HSE06 run on BaZr(BO3)2 (R-3c) finished: computed direct gap Eg^dir = 6.04 eV, computed band gap including spin-orbit coupling = 6.04 eV
r2SCAN run on AuY3Zn8 (R3m, rhombohedral) finished: mean Bader charge on yttrium atoms = 1.52 e, mean Bader charge on gold atoms = -0.97 e, mean Bader charge on zinc atoms = -0.45 e
r2SCAN run on ReSTe (F-43m, cubic) (remark: may be too low, without LO-TO splitting) finished: maximum phonon frequency = 455 cm⁻¹
HSEsol run on Ba2CoWO6 (Fm-3m), N substituting for O, 8.33% N finished: net magnetic moment of the simulation cell (spin only) = 5.377 μB, largest single-site spin moment (m_max) = 2.807 μB
r²SCAN+U run on Ru-1212 (Ru-1212) (P4/mmm, tetragonal) finished: Vzz(Ru) = -13.0 ×10²¹ V/m², quadrupole asymmetry parameter for ruthenium = 0.00, abs(CQ) for Ru = 145 MHz, highest Ru NQR frequency = 43.5 MHz
r²SCAN+rVV10 run on PtTe2 monolayer on an Ag (110) electrode finished: unrelaxed separation energy per unit area = 0.961 J m⁻², vertical separation dz at the interface = 2.50 Å, contact work function = 4.18 eV, vacuum level change (sheet-covered minus bare surface) = 0.314 eV
r²SCAN+rVV10 shifted to the HSE06 gap run on TlOH (P21) finished: n∞ = 2.36, optical permittivity ε_opt = 5.55, real refractive index (589 nm) = 2.59, optical anisotropy Δn in the long-wavelength limit = 0.135, birefringence at a wavelength of 589 nm = 0.237, threshold energy for direct absorption of 1 per micrometer = 3.00 eV
r2SCAN run on CrMn3Na3S8 (R-3m, rhombohedral) finished: maximum ρλ over the transport axes = 145 ×10⁻¹⁶ Ω m², degree of spin polarization of the current = 100 %
PBEsol run on BaCaO8Sn3 (Cm, monoclinic) finished: V/N = 15 Å³ per atom
r²SCAN with HSE06 band edges run on tetragonal double perovskite CaO6Sr2W, O vacancy, at (0, 0, 0.27), Wyckoff 4e, for the growth condition that minimizes the defect's E_f (remark: further charges may be stable; The perfect crystal gains by a distortion that a defect or a carrier set off in another calculation, so it is probably unstable at 0 K, and these numbers are for the undistorted form) finished: formation energy for EF in the middle of the band gap = -1.44 eV
r2SCAN run on PPtSc2 (Amm2, orthorhombic) finished: elastic stiffness C44 = 49.5 GPa, elastic stiffness C55 = 79.0 GPa, elastic stiffness C66 = 87.6 GPa
HSE06 run on Zn(AsF6)2 (P-1) finished: computed band gap energy Eg of the free-standing monolayer = 7.20 eV
HSE06 run on CdLiNbO6Ti (Pc, monoclinic) finished: optical permittivity ε_opt = 4.97, lowest Γ-point optical vibrational wavenumber = 83 cm⁻¹, highest zone-centre phonon wavenumber with the longitudinal-optical (LO) correction = 882 cm⁻¹
r2SCAN run on zinc orthotitanate (Fd-3m, cubic) finished: distance to the convex hull = 52 meV/atom, cohesive energy = 5.03 eV per atom, calculated density = 5.37 g/cm3; vs observed: density 5.32 g/cm³ (spinel, X-ray density)
r2SCAN run on Ag2OsSc8 (C2/m, monoclinic) finished: nearest-neighbour Sc–Os distance = 2.68 Å, nearest-neighbour Sc–Ag distance = 2.71 Å
MACE-MPA-0 (machine-learned potential) run on Ti4AlSiC2 (P-6m2) finished: ΔEf = -0.8 eV per atom
r2SCAN run on FeMn2 (Cmcm, orthorhombic) finished: V/N = 14 Å³ per atom
r2SCAN run on PdRb2Rh2S4 (Fmmm, orthorhombic) finished: V/N = 24 Å³ per atom
r²SCAN+rVV10 with HSE06 band edges run on trigonal La2O3 (01-11)/rhombohedral Cs2O (0001) finished: valence-band edge of La2O3 above that of Cs2O = -3.43 eV, conduction-band edge of La2O3 above that of Cs2O = -0.428 eV
HSE06 + spin-orbit coupling run on PSY (Pnma, orthorhombic), electrons in the conduction band finished: thermoelectric power (TEP) at 300 K with doping of 1e+18 per cubic centimetre = -479 μV K⁻¹, thermoelectric power (TEP) at 300 K with doping of 1e+19 per cubic centimetre = -281 μV K⁻¹, thermoelectric power (TEP) at 300 K with doping of 1e+20 per cubic centimetre = -96 μV K⁻¹, thermoelectric power (TEP) at 300 K with doping of 1e+21 per cubic centimetre = -17 μV K⁻¹
r²SCAN+rVV10 with HSE06 band edges run on P-62m Yb3Si5(10-10) on P63mc CdBr2(0001) [4H polytype] (remark: this method failed a lab check: a barrier's change between two metals on one substrate) finished: electron barrier height = 0.05 eV, hole barrier height = 3.84 eV
PBEsol run on ScIn2AlN4 (Pmm2) finished: lowest optical phonon frequency at Γ (imaginary shown as negative) = -145.5 cm⁻¹
r2SCAN run on Cd2InSn (P4/mmm, tetragonal) finished: ΔEf = 0.1 eV per atom
r2SCAN run on Ag3F6Rh (P21/c, monoclinic) finished: B0 = 60 GPa
r2SCAN run on In2MgO6Ti (R3, rhombohedral) (remark: signs depend on the cell's orientation) finished: 33 component of the linear electro-optic tensor r = -6.06 pm/V, 13 component of the linear electro-optic tensor r = -3.23 pm/V, 11 component of the linear electro-optic tensor r = -2.86 pm/V, 51 component of the linear electro-optic tensor r = -1.60 pm/V, 22 component of the linear electro-optic tensor r = 0.45 pm/V, 41 component of the linear electro-optic tensor r = 0.34 pm/V
r2SCAN run on AlV3 (Fm-3m, cubic) finished: elastic stiffness C11 = 220 GPa, elastic stiffness C12 = 112 GPa, elastic stiffness C44 = 104 GPa
r2SCAN run on N2SeZr2 (P63/mmc, hexagonal) finished: Vzz(Zr) = 3.13 ×10²¹ V/m², quadrupole asymmetry parameter for zirconium = 0.00, abs(CQ) for Zr = 13.3 MHz, highest Zr NQR frequency = 3.99 MHz, Vzz(N) = -0.73 ×10²¹ V/m², quadrupole asymmetry parameter for nitrogen = 0.00
r2SCAN run on Cu3In2O16P4 (P21/c, monoclinic) finished: B0 = 96 GPa
HSE06+D3(BJ) run on NbPtS2Se2 (Pm, monoclinic), external pressure of 3 GPa finished: computed band gap = 0.0 eV
r²SCAN+rVV10 run on GaSnSe (R-3m) finished: absorption cross section per unit volume of a small sphere in water from 400 to 700 nm = 6.7 μm²/μm³, absorption cross section per unit volume of a small sphere in water from 700 to 1350 nm = 6.4 μm²/μm³
r²SCAN+rVV10 run on GdKMgSe3 (Cmcm, orthorhombic) finished: electron DOS effective mass = 15 m_e, Nc at 300 K = 1.5e+21 cm^-3, energy separation to the next conduction band of the same spin = 0.00 eV, hole mass = 1.8 m_e, DOS effective mass m*_DOS (holes) = 4.5 m_e, Nv at 300 K = 2.4e+20 cm^-3
r2SCAN run on Laves phase U2Fe3Ge (P63/mmc), (10-11) surface, ending in 2 Fe over Ge finished: vacuum work function = 4.2 eV